Crystal & Space group & measured & Method & Result \\
\hline
TiW & P4/nmm & - & r2SCAN & magnitude of the Ti spin magnetic moment with spin-orbit coupling 0.55 μ_B; total m$_{s}$ (with SOC) 0.72 μB per formula unit \\
RbLuO2 & R-3m & density = 7.6 g/cm³ & r2SCAN & energy above hull (E$_{hull}$) 0.0 meV atom⁻¹; atomization energy per atom 5.64 eV per atom; density ρ 7.47 g/cm³ \\